{"compound": "Sr2RhRuO6", "space_group": "C2/m", "method": "r²SCAN", "unit-cell volume [Å³]": 510.4, "number of formula units Z": 4, "volume per atom [Å³]": 12.76}
{"compound": "trigonal Mn5Pd", "space_group": "P-3m1", "method": "PET-OMat-S (machine-learned potential)", "unit cell volume [Å³]": 71.66, "number of formula units Z": 1}
{"compound": "cubic NaMn2AcO6", "space_group": "Fm-3m", "method": "r²SCAN", "unit cell volume [Å³]": 435.6, "number of formula units Z": 4, "volume per atom [Å³]": 10.89}
{"compound": "monoclinic PdAuAg2Sn6", "space_group": "P2", "method": "PBEsol", "cell volume [Å³]": 227.2, "number of atoms in the cell": 10, "volume per atom [Å³]": 22.72}
{"compound": "rhombohedral LaCrH6", "space_group": "R-3m", "method": "r²SCAN", "remark": "not the ground state", "volume of the unit cell (hexagonal axes, 24 atoms) [Å³]": 230.4}
{"compound": "trigonal AlB2N3", "space_group": "P3m1", "method": "PBE", "volume of the conventional unit cell [Å³]": 90.13, "number of formula units Z": 2}
{"compound": "rhombohedral MnScAlO4", "space_group": "R3m", "method": "r²SCAN+U+rVV10", "cell volume V (hexagonal axes) [Å³]": 232.7, "number of atoms in the cell": 21}
{"compound": "monoclinic BaAg2GeSSe3", "space_group": "Cm", "method": "r²SCAN", "cell volume V (Z = 2) [Å³]": 417.4, "volume per atom [Å³]": 26.09}
{"compound": "tetragonal AgLaPt", "space_group": "P4/nmm", "method": "MACE-MPA-0 (machine-learned potential)", "cell volume (Z = 2) [Å³]": 139.1, "volume per atom [Å³]": 23.19}
{"compound": "orthorhombic AsNbO4", "space_group": "Pmn2_1", "method": "MACE-MPA-0+D3(BJ) (machine-learned potential)", "cell volume [Å³]": 181.3, "number of atoms in the cell": 12}
{"compound": "orthorhombic BeCd2Zn2Se5", "space_group": "Imm2", "method": "PBEsol", "unit-cell volume [Å³]": 465.9, "number of atoms in the cell": 20, "volume per atom [Å³]": 23.30}
{"compound": "cubic PdAl2", "space_group": "Fm-3m", "method": "r²SCAN", "unit cell volume (Z = 4) [Å³]": 205.4, "volume per atom [Å³]": 17.11}
{"compound": "hexagonal CoV", "space_group": "P6_3/mmc", "method": "PBEsol", "unit cell volume (Z = 6) [Å³]": 138.3, "volume per atom [Å³]": 11.53}
{"compound": "TaSi2C2Sn", "space_group": "Imm2", "method": "MACE-MPA-0 (machine-learned potential)", "cell volume V [Å³]": 178.0, "number of formula units Z": 2, "volume per atom [Å³]": 14.84}
{"compound": "Mn5Co2Al3", "space_group": "P4/mmm", "method": "r²SCAN", "cell volume V [Å³]": 128.9, "number of formula units Z": 1}
{"compound": "orthorhombic Ta2NbAl9", "space_group": "Fmmm", "method": "PBEsol", "unit-cell volume [Å³]": 759.1, "number of atoms in the cell": 48}
{"compound": "Hf3TiO8", "space_group": "P-4m2", "method": "r²SCAN", "unit cell volume [Å³]": 128.0, "number of formula units Z": 1}
{"compound": "monoclinic Pd6Au5Cd", "space_group": "P2/m", "method": "r²SCAN", "conventional cell volume [Å³]": 196.0, "number of atoms in the cell": 12}
{"compound": "orthorhombic Nb2Pd3S8", "space_group": "Pbam", "method": "r²SCAN", "cell volume [Å³]": 541.3, "number of formula units Z": 2, "volume per atom [Å³]": 20.82}
{"compound": "trigonal CsLiCdF6", "space_group": "P312", "method": "MS0", "cell volume V (Z = 1) [Å³]": 164.9}
{"compound": "orthorhombic SiGe", "space_group": "Amm2", "method": "PBE+SOC", "volume of the conventional unit cell [Å³]": 353.9, "number of formula units Z": 8}
{"compound": "monoclinic Li2Co3S4", "space_group": "C2/c", "method": "r²SCAN", "cell volume [Å³]": 662.8, "number of formula units Z": 4, "volume per atom [Å³]": 18.41}
{"compound": "orthorhombic SrAg2Pd", "space_group": "Cmcm", "method": "r²SCAN", "unit cell volume [Å³]": 352.9, "number of atoms in the cell": 16}
{"compound": "trigonal Tl2CrO4", "space_group": "P-3m1", "method": "PBE", "unit cell volume [Å³]": 274.1, "number of atoms in the cell": 14, "volume per atom [Å³]": 19.58}